Simulation summary

crystal; symmetry; functional; result
CaFeLaO6Ta; Pc; Boltzmann equation in r²SCAN; "r2SCAN BTE coherent share of κ_lat at room temperature 19.00 %; mean fractional phonon linewidth at room temperature from r²SCAN Boltzmann transport calculations 3.10 %"
As3In5S3; Pmm2; Boltzmann equation in r²SCAN+rVV10; "r2SCAN BTE coherent share of κ_lat at room temperature 1.94 %; lattice thermal conductivity anisotropy ratio κ_max/κ_min at room temperature (BTE, r2SCAN) 2.72; lowest directional κL at room temperature (r2SCAN, phonon BTE) 2.32 W/m-K; mean fractional phonon linewidth at room temperature from r²SCAN Boltzmann transport calculations 1.70 %; direction-averaged lattice thermal conductivity κL at room temperature from dispersion-corrected r2SCAN 4 W/m-K"
Li2MgCrRe2B6P12; P31m; Boltzmann equation in r²SCAN; "r2SCAN BTE coherent share of κ_lat at room temperature 4.77 %; ratio of the largest to the smallest principal lattice thermal conductivity at room temperature calculated with r2SCAN 7.8; mean fractional phonon linewidth ⟨Γ/ω⟩ at room temperature from r²SCAN 0.6 %"
La3BiO7; Cmcm; Boltzmann equation in r²SCAN; "r2SCAN BTE coherent share of κ_lat at room temperature 14.74 %; ratio of the largest to the smallest principal lattice thermal conductivity at room temperature calculated with r2SCAN 1.81; lowest directional κL at room temperature (r2SCAN) 2.38 W/m-K; mean fractional phonon linewidth ⟨Γ/ω⟩ at room temperature from r²SCAN 4.4 %; directionally averaged lattice thermal conductivity κL at room temperature from the r2SCAN phonon BTE 3.23 W/m-K"
HfN2Zn; P3m1; Boltzmann equation in r²SCAN; "r2SCAN BTE coherent share of κ_lat at room temperature 2.48 %; lattice thermal conductivity anisotropy ratio κ_max/κ_min at room temperature (BTE, r2SCAN) 1.35; lowest directional κL at room temperature (r2SCAN, phonon BTE) 6.99 W/m-K; mean fractional phonon linewidth at room temperature from r²SCAN Boltzmann transport calculations 3.32 %; average κL (r2SCAN, 300 K) 8.6 W/m-K"
AlIn2P3; I-4m2; Boltzmann equation in r²SCAN; "r2SCAN BTE coherent share of κ_lat at room temperature 0.24 %; lattice thermal conductivity anisotropy ratio κ_max/κ_min at room temperature (BTE, r2SCAN) 1.45; lowest directional κL at room temperature (r2SCAN, phonon BTE) 26.49 W/m-K; mean fractional phonon linewidth at room temperature from r²SCAN Boltzmann transport calculations 0.48 %; average κL (r2SCAN, 300 K) 34.37 W/m-K"
TiSn2O6; P-421m; Boltzmann equation in r²SCAN; "r2SCAN BTE coherent share of κ_lat at room temperature 11.13 %; mean fractional phonon linewidth at room temperature from r²SCAN Boltzmann transport calculations 3.01 %; directionally averaged lattice thermal conductivity κL at room temperature from the r2SCAN phonon BTE 7.07 W/m-K; isotropically averaged lattice contribution to the thermal conductivity for a crystallite size of 20 nm at room temperature (DFT, r2SCAN) 3.59 W/m-K"
CdZnGe2P4; I-4; Boltzmann equation in r²SCAN+rVV10; "r2SCAN BTE coherent share of κ_lat at room temperature 0.39 %; lattice thermal conductivity anisotropy ratio κ_max/κ_min at room temperature (BTE, r2SCAN) 1.04; lowest directional κL at room temperature (r2SCAN, phonon BTE) 19.62 W/m-K; mean fractional phonon linewidth at room temperature from r²SCAN Boltzmann transport calculations 0.63 %; directionally averaged lattice thermal conductivity κL at room temperature from the r2SCAN phonon BTE 20.10 W/m-K; direction-averaged lattice thermal conductivity κL for 50 nm grains at room temperature from dispersion-corrected r2SCAN 4.7 W/m-K"
Ba2O8Sn3; C2/m; Boltzmann equation in r²SCAN; "r2SCAN BTE coherent share of κ_lat at room temperature 3.40 %; ratio of the largest to the smallest principal lattice thermal conductivity at room temperature calculated with r2SCAN 1.6; lowest directional κL at room temperature (r2SCAN) 5.12 W/m-K; mean fractional phonon linewidth ⟨Γ/ω⟩ at room temperature from r²SCAN 1.7 %; directionally averaged lattice thermal conductivity κL at room temperature from the r2SCAN phonon BTE 6.56 W/m-K"
Cr2Ra3S6; R-3c; Boltzmann equation in r²SCAN; "r2SCAN BTE coherent share of κ_lat at room temperature 11.44 %; mean fractional phonon linewidth ⟨Γ/ω⟩ at room temperature from r²SCAN 2.3 %"
CdCu2Se2SiTe2; Fmm2; Boltzmann equation in r²SCAN; "r2SCAN BTE coherent share of κ_lat at room temperature 3.33 %; lattice thermal conductivity anisotropy ratio κ_max/κ_min at room temperature (BTE, r2SCAN) 1.26; lowest directional κL at room temperature (r2SCAN, phonon BTE) 2.66 W/m-K; mean fractional phonon linewidth at room temperature from r²SCAN Boltzmann transport calculations 3.06 %; directionally averaged lattice thermal conductivity κL at room temperature from the r2SCAN phonon BTE 3.07 W/m-K"
BaSi2-type BaGe2; -; Boltzmann equation in r²SCAN+rVV10; "r2SCAN BTE coherent share of κ_lat at room temperature 9.27 %; lattice thermal conductivity anisotropy ratio κ_max/κ_min at room temperature (BTE, r2SCAN) 1.28; lowest directional κL at room temperature (r2SCAN, phonon BTE) 1.03 W/m-K; mean fractional phonon linewidth at room temperature from r²SCAN Boltzmann transport calculations 1.86 %; directionally averaged lattice thermal conductivity κL at room temperature from the r2SCAN phonon BTE 1.17 W/m-K"